First-principles data

crystal  symmetry  functional  ε′(633 nm)  imaginary permittivity ε″ at 633 nm
MnCo5  Cmmm  DFT-r2SCAN  1.2  21